Computed values

RuBaO4 (Cc, no. 9)
functional: r²SCAN
unit cell volume: 395.8 Å³
number of atoms in the cell: 24

MnLiO2 (P1, no. 1)
functional: r²SCAN
unit cell volume (Z = 5): 178.8 Å³

V5Si (Cmmm, no. 65)
functional: HSE
unit cell volume (12 atoms): 154.2 Å³

Pt3SiGe4 (R3m, no. 160)
functional: r²SCAN
unit cell volume (hexagonal axes, 24 atoms): 467.1 Å³